Crystal  Symmetry  Theory  Result
BaSrMgSb2  Cmc21, orthorhombic  r2SCAN+rVV10  E_form -1.2 eV/atom
RuPtAl2  Cmcm  mBEEF  density of states within about 0.4 eV of the Fermi energy 0.304 states/eV per atom